DFT results

Calculations on K2HfCl8 (space group C2/m) with r²SCAN+rVV10 shifted to the HSE06 gap yield a refractive index along the b axis at 589 nm of 1.63, a RI at 589 nm (vibration direction 29° from a) of 1.64 and a n at 589 nm along the indicatrix axis 56° from the crystallographic c axis of 1.92.
With r²SCAN+rVV10 shifted to the HSE06 gap, we obtain for tetragonal NbTaAg6Te8 (space group P-4m2) an ordinary index no at 589 nm (E ⊥ c) of 3.36 and a nc(589 nm) of 3.37.
With r²SCAN+rVV10 shifted to the HSE06 gap, we obtain for monoclinic CdN2H6I2 (space group C2/m) a RI at 589 nm (vibration direction 7° from a) of 1.87, a refractive index along the b axis at 589 nm of 1.98 and a refractive index approximately perpendicular to (001) at a wavelength of 589 nm of 1.99.
With r²SCAN shifted to the HSE06 gap, we obtain for orthorhombic AlLu3O6 (space group Cmc2_1) a refractive index n along [100] at λ = 589 nm of 1.94, a refractive index along the b axis at 589 nm of 1.92 and a nc(589 nm) of 1.94.
With r²SCAN shifted to the HSE06 gap, we obtain for YSc(AsO4)2 (space group I-4m2) an ordinary index no at 589 nm (E ⊥ c) of 1.83 and a nc(589 nm) of 1.94.
With r²SCAN shifted to the HSE06 gap, we obtain for rhombohedral RuLi4H6 (space group R-3c) an ordinary index no at 589 nm (E ⊥ c) of 2.05 and a nc(589 nm) of 2.08.
Calculations on La2NiSnO6 (space group P21/c) with r²SCAN+U shifted to the HSE06 gap yield a refractive index approximately perpendicular to (001) at a wavelength of 589 nm of 2.08, a refractive index at 589 nm in a direction 5° from the b axis of 2.09 and a RI at 589 nm (vibration direction 7° from a) of 2.10.
With r²SCAN+U shifted to the HSE06 gap, we obtain for trigonal UGaKBr6 (space group P-31c) an ordinary index no at 589 nm (E ⊥ c) of 1.92 and a nc(589 nm) of 1.83.
Calculations on KGaBiH (space group P3m1) with r²SCAN+rVV10 shifted to the HSE06 gap yield an ordinary index no at 589 nm (E ⊥ c) of 3.50 and a nc(589 nm) of 2.67.
Calculations on rhombohedral GaPb2LiCl6 (space group R3) with r²SCAN+rVV10 shifted to the HSE06 gap yield an ordinary index no at 589 nm (E ⊥ c) of 2.10 and a nc(589 nm) of 2.08.
Calculations on La2MgZnTe5 (space group Cmc21) with r²SCAN+rVV10 shifted to the HSE06 gap yield a refractive index n along [100] at λ = 589 nm of 3.56, a refractive index along the b axis at 589 nm of 3.59 and a nc(589 nm) of 3.57.
With r²SCAN+rVV10 shifted to the HSE06 gap, we obtain for trigonal CdPbCaCl6 (space group P-31c) an ordinary index no at 589 nm (E ⊥ c) of 1.92 and a nc(589 nm) of 1.90.